Calculated properties

## InSn2SbSe5 [Cmc21]
r²SCAN+rVV10 results
rigid-layer exfoliation energy: 53.1 meV/Å²
bulk interlayer spacing: 9.09 angstrom
d_min (interlayer, atom to atom): 3.46 angstrom

## In2ZrI4Cl2 [C2/m]
r²SCAN+rVV10 results
rigid-layer exfoliation energy: 16.1 meV/Å²
bulk interlayer spacing: 6.24 angstrom
d_min (interlayer, atom to atom): 3.55 angstrom